First-principles data

## SrF2(110) covered by Cu2ZnGeTe4(100)
r2SCAN+rVV10 with HSE06 band edges results
band offset VBM(Cu2ZnGeTe4) − VBM(SrF2): 4.03 eV
band offset CBM(Cu2ZnGeTe4) − CBM(SrF2): -4.65 eV

## NiPd2Sb6 (P-31m)
r²SCAN results
formation enthalpy: -0.22 eV per atom

## Cd2Na2CsCl7 (I4/mmm)
r2SCAN+rVV10 results
mean Bader atomic volume of cesium: 37.8 Å^3
mean Bader atomic volume of sodium: 8.5 Å^3
mean Bader atomic volume of cadmium: 15.8 Å^3
mean Bader atomic volume of chlorine: 31.3 Å^3

## K2PtBr4 (P4/mmm), holes
HSE06 + spin-orbit coupling results
thermoelectric power at 600 K and a carrier density of 1e+18 cm⁻³: 732 μV/K
thermoelectric power at 600 K and a carrier density of 1e+19 cm⁻³: 534 μV/K
thermoelectric power at 600 K and a carrier density of 1e+20 cm⁻³: 338 μV/K
thermoelectric power at 600 K and a carrier density of 1e+21 cm⁻³: 154 μV/K

## GaAl2Ag3Se6 (C2)
GGA-PBEsol results
computed electronic band gap: 0.35 eV

## ZnIr2La3 (Pnma)
r²SCAN results
bulk resistivity times mean free path along the axis where the product is largest: 33.2 ×10⁻¹⁶ Ω m²

## WTlF6 (P-1)
r2SCAN+U results
electron effective mass m_e* at 8° to [1−10]: 9.4 m_0
electron effective mass m_e* at 4° to [110]: 14 m_0
electron effective mass at 9° from the normal to the ab plane: 20 m_0

## Zr4C2AsS (P-6m2)
r²SCAN results
V_zz at the S nucleus: 2.12 ×10²¹ V/m²
quadrupole asymmetry parameter for sulfur: 0.00
absolute value of the nuclear quadrupole coupling constant of sulfur: 3.55 MHz
frequency of the uppermost S NQR line: 1.77 MHz

## Ba2PdP2O8 (C2/m), p-type conduction
r2SCAN + spin-orbit coupling results
remark: The holes are so heavy that they may hop rather than move in bands, which the calculation assumes
thermoelectric power at 900 K and a carrier density of 1e+18 cm⁻³: 797 μV/K
thermoelectric power at 900 K and a carrier density of 1e+19 cm⁻³: 599 μV/K
thermoelectric power at 900 K and a carrier density of 1e+20 cm⁻³: 400 μV/K
thermoelectric power at 900 K and a carrier density of 1e+21 cm⁻³: 196 μV/K

## AgAsF6 (R-3)
r²SCAN results
electron Fröhlich coupling constant: 4.28
e⁻ polaron binding energy: 147 meV
polaron mass for electrons: 1.8 m_0
hole polaron coupling constant (Froehlich alpha): 26.4
mean polar LO phonon energy: 32 meV

## CoLiB4 (Cmmm), spin-orbit: if heavy
anisotropic Eliashberg theory in r2SCAN results
T_c (anisotropic Eliashberg, r2SCAN, any SOC correction included): 1.4 K

## Cu4P3Te4 (P-1)
PBEsol+D3(BJ) results
remark: doubtful: it includes the strain energy of another functional's geometry
formation enthalpy: 0.07 eV per atom

## Mo2Sb2O11 (R-3m)
r2SCAN+rVV10 results
bulk modulus: 55 GPa

## CeNaP2Se6 (P2_1/c)
GGA-PBEsol results
net magnetization: 0.10 Bohr magnetons per atom

## Th2AlH4 (I4/mcm), (101) surface, ending in H over H and, on the other side, ending in Th over H
r²SCAN results
mean surface energy γ: 1.14 J/m^2
tensile surface stress averaged over both faces and all in-plane directions: 0.4 N/m

## WSc2N4 (Fddd)
LDA results
computed smallest direct gap: 0.502 eV